DFT results

Task: estimate the HSE06 result for ZrNbGaC (P-6m2) (remark: without LO-TO splitting).
Answer: highest optical phonon frequency at Γ 621 cm-1

Q: What does r²SCAN give for Ag₂BaS₄Si (No. 23) (remark: without LO-TO splitting)?
A: The highest optical phonon frequency at Γ is 510 cm-1.